Calculated properties

Within DFT-HSE06, Zr2NS (P6_3/mmc, #194) is found to have a density of states within about 0.2 eV of the Fermi level of 0.337 states/eV per atom.